Simulation summary

Formula & Symmetry & Functional & Result \\
\hline
monoclinic La$_{6}$SiSe$_{2}$S$_{3}$ & C2/m, #12 & r²SCAN+rVV10 & La 5d partial density of states at the Fermi level per eV per La atom 0.55; La 4f partial density of states at the Fermi level per eV per La atom 0.12; Si 3p partial density of states at the Fermi level per eV per Si atom 0.15; Se 4p partial density of states at the Fermi level per eV per Se atom 0.053; S 3p partial density of states at the Fermi level per eV per S atom 0.043 \\
monoclinic Ag$_{8}$Zn$_{2}$Al & C2/m, #12 & DFT-r2SCAN & Ag 4d partial density of states at the Fermi level per eV per Ag atom 0.040; Zn 3d partial density of states at the Fermi level per eV per Zn atom 0.004; Al 3p partial density of states at the Fermi level per eV per Al atom 0.52 \\
EuPdGe & P21/c & DFT-r2SCAN & Eu 5d partial density of states at the Fermi level per eV per Eu atom 0.29; Eu 4f partial density of states at the Fermi level per eV per Eu atom 0.57; Pd 4d partial density of states at the Fermi level per eV per Pd atom 0.18; Ge 4s partial density of states at the Fermi level per eV per Ge atom 0.028; Ge 4p partial density of states at the Fermi level per eV per Ge atom 0.35 \\
LaY2Ag & P4mm & DFT-r2SCAN & La 5d partial density of states at the Fermi level per eV per La atom 0.99; La 4f partial density of states at the Fermi level per eV per La atom 0.11; Y 4d partial density of states at the Fermi level per eV per Y atom 0.90; Ag 4d partial density of states at the Fermi level per eV per Ag atom 0.057 \\
orthorhombic BaSrCuGeSi$_{2}$ & Fmmm, #69 & DFT-r2SCAN & Ba 5d partial density of states at the Fermi level per eV per Ba atom 0.29; Sr 4d partial density of states at the Fermi level per eV per Sr atom 0.15; Cu 3d partial density of states at the Fermi level per eV per Cu atom 0.026; Ge 4s partial density of states at the Fermi level per eV per Ge atom 0.008; Ge 4p partial density of states at the Fermi level per eV per Ge atom 0.13; Si 3p partial density of states at the Fermi level per eV per Si atom 0.14 \\
tetragonal Sc$_{5}$ZrAl$_{4}$ & P4/mmm, #123 & DFT-r2SCAN & Sc 3d partial density of states at the Fermi level per eV per Sc atom 0.70; Zr 4d partial density of states at the Fermi level per eV per Zr atom 1.10; Al 3p partial density of states at the Fermi level per eV per Al atom 0.19 \\
SrMo6Te8 & R-3 & r²SCAN+rVV10 & Sr 4d partial density of states at the Fermi level per eV per Sr atom 0.10; Mo 4d partial density of states at the Fermi level per eV per Mo atom 0.60; Te 5s partial density of states at the Fermi level per eV per Te atom 0.010; Te 5p partial density of states at the Fermi level per eV per Te atom 0.33 \\
monoclinic La$_{8}$RhIrPt$_{2}$ & P2/m, #10 & DFT-r2SCAN & La 5d partial density of states at the Fermi level per eV per La atom 0.83; La 4f partial density of states at the Fermi level per eV per La atom 0.082; Rh 4d partial density of states at the Fermi level per eV per Rh atom 0.11; Ir 5d partial density of states at the Fermi level per eV per Ir atom 0.096; Pt 5d partial density of states at the Fermi level per eV per Pt atom 0.081 \\
monoclinic CuIn$_{2}$ & C2/c, #15 & DFT-r2SCAN & Cu 3d partial density of states at the Fermi level per eV per Cu atom 0.082; In 5s partial density of states at the Fermi level per eV per In atom 0.098; In 5p partial density of states at the Fermi level per eV per In atom 0.33 \\
tetragonal ScRu$_{2}$Ga$_{2}$ & P4/mbm, #127 & DFT-r2SCAN & Sc 3d partial density of states at the Fermi level per eV per Sc atom 0.19; Ru 4d partial density of states at the Fermi level per eV per Ru atom 0.52; Ga 4s partial density of states at the Fermi level per eV per Ga atom 0.011; Ga 4p partial density of states at the Fermi level per eV per Ga atom 0.14 \\
hexagonal HfZrCS & P6$_{3}$mc, #186 & DFT-r2SCAN & Hf 5d partial density of states at the Fermi level per eV per Hf atom 0.23; Zr 4d partial density of states at the Fermi level per eV per Zr atom 0.31; C 2p partial density of states at the Fermi level per eV per C atom 0.029; S 3p partial density of states at the Fermi level per eV per S atom 0.028 \\
hexagonal Hf$_{5}$ZnSb$_{3}$ & P6$_{3}$/mcm, #193 & DFT-r2SCAN & Hf 5d partial density of states at the Fermi level per eV per Hf atom 0.57; Zn 3d partial density of states at the Fermi level per eV per Zn atom 0.015; Sb 5s partial density of states at the Fermi level per eV per Sb atom 0.018; Sb 5p partial density of states at the Fermi level per eV per Sb atom 0.080 \\
cubic Ru$_{2}$CrGa & Fm$\bar{3}$m, #225 & DFT-r2SCAN & Ru 4d partial density of states at the Fermi level per eV per Ru atom 1.30; Cr 3d partial density of states at the Fermi level per eV per Cr atom 2.71; Ga 4s partial density of states at the Fermi level per eV per Ga atom 0.066; Ga 4p partial density of states at the Fermi level per eV per Ga atom 0.37 \\
Ca2Au5Si2 & P4/mmm & DFT-r2SCAN & Ca 3d partial density of states at the Fermi level per eV per Ca atom 0.26; Au 5d partial density of states at the Fermi level per eV per Au atom 0.076; Si 3p partial density of states at the Fermi level per eV per Si atom 0.25 \\
orthorhombic Zr$_{2}$Au$_{3}$Al & Fmmm, #69 & DFT-r2SCAN & Zr 4d partial density of states at the Fermi level per eV per Zr atom 0.90; Au 5d partial density of states at the Fermi level per eV per Au atom 0.091; Al 3p partial density of states at the Fermi level per eV per Al atom 0.38 \\
C1b MnAuSb & - & DFT-r2SCAN & Mn 3d partial density of states at the Fermi level per eV per Mn atom 0.057; Au 5d partial density of states at the Fermi level per eV per Au atom 0.015; Sb 5s partial density of states at the Fermi level per eV per Sb atom 0.014; Sb 5p partial density of states at the Fermi level per eV per Sb atom 0.034 \\